DFT results

- tetragonal strontium zirconium trioxide: GGA-PBEsol unit cell volume 273.3 Å³, number of formula units Z 4, volume per atom 13.67 Å³
- TaZrN in P4/nmm, No. 129: r²SCAN cell volume (Z = 2) 88.86 Å³, volume per atom 14.81 Å³
- TlInSeCl₆ in I-4, No. 82: MACE-MPA-0 (machine-learned potential) conventional cell volume 537.3 Å³, number of atoms in the cell 18
- Fe₃MgSn₂ in P6/mmm, No. 191: r²SCAN (remark: doubtful) conventional cell volume 108.0 Å³, number of formula units Z 1